stannite Cu2ZnGeS4 (I-42m), (001) surface
functional: the study of adsorption in HSE06 (starting from r2SCAN's structures)
HSE06 adsorption energy of S: 1.30 eV